Calculated properties

FeO7Sr3Ti (I4mm); r2SCAN+U; calculated whole band gap of the insulating spin 1.46 eV